When Fe2VS3 (P21/m) is calculated with r²SCAN+rVV10, the total moment μ_tot is 0.00 μB per formula unit.